Calculated properties

We ran r2SCAN+rVV10 on monoclinic Bi2Sb2TeSe5 [P2/m, no. 10] and found that its magnetic moment is 0.00 μB/formula unit.